Computed values

According to MPB, on r2SCAN with the gap of HSE06, ThMgSe$_3$ in Cmcm has a minimum waveguide pitch (two guides, λ = 1310 nm) of 1134 nm.